Calculated properties

When Cs3Na6SbAs2O12 (space group I222) (under +4.5% shear between [010] and [001]) is calculated with r2SCAN (remark: doubtful), the hole mass (harmonic mean over directions) is 2.337 m_e.